First-principles data

| Crystal | Symmetry | Functional | Remark | Result |
|---|---|---|---|---|
| FeCo2Ni | P2/m | DFT-PBEsol | another spin order may be lower | total magnetic moment 6.37 μB per formula unit |
| MgZn4Te5 | P3m1 | hybrid DFT (HSE06) | - | total spin moment 0.00 μB/formula unit |
| Ti2Ge3Si | Amm2 | DFT (r2SCAN) | - | net magnetisation per formula unit 0.00 μ_B |
| TaIr3Al2 | P-3m1 | DFT (r2SCAN) | - | magnetic moment 2.0 μB/formula unit |
| Pb2Cu2OF6 | P1 | DFT (r2SCAN) | - | total spin moment per formula unit 1.00 μB |
| cubic perovskite KPaO3 | - | DFT (r2SCAN) | - | net magnetisation per formula unit 0.00 μ_B |
| ZnCo2S3 | I-4m2 | r²SCAN+rVV10 | - | total spin moment 0.00 μB/formula unit |
| Ga19BiAs20 | I-4 | r²SCANh | - | magnetic moment 0.00 μB/formula unit |
| MoNi3Ag4 | R3m | DFT (r2SCAN) | another spin order may be lower | total spin moment 1.86 μB per formula unit |
| Na3MoRh2As3 | P21/m | DFT (r2SCAN) | - | magnetic moment 0.00 μB per formula unit |
| SrAuN | Pnma | r²SCAN+rVV10 | - | magnetic moment per formula unit 0.00 μB |
| Hg2SiSe4 | I41/a | r²SCAN+rVV10 | - | magnetic moment per formula unit 0.00 μB |
| LuOF | F-43m | hybrid DFT (HSE06) | - | total magnetic moment 0.00 μB per formula unit |
| half-Heusler ZrPdSn | - | r²SCAN+rVV10 | - | total magnetic moment per formula unit 0.00 μB |
| Gd3Rb2TlS6 | C2/m | hybrid DFT (HSE06) | another spin order may be lower | magnetic moment per formula unit 21.0 μB |
| CrFeAs | F-43m | DFT (r2SCAN) | - | net moment 1.01 μB/formula unit |